formula & symmetry & theory & result \\
\hline
TiMn3RuP4 & P-1 & r2SCAN+rVV10 & conventional cell volume 465.5 Å³; number of formula units Z 4 \\
As & P42/mnm & PBEsol+D3 & conventional cell volume 78.58 Å³; number of atoms in the cell 4 \\
In4PbI6 & Pbam & DFT-PBE & conventional cell volume 907.7 Å³; number of atoms in the cell 22; volume per atom 41.26 Å³ \\
hcp Mg & P6_3/mmc & DFT (LDA) & conventional cell volume 43.06 Å³; number of atoms in the cell 2 \\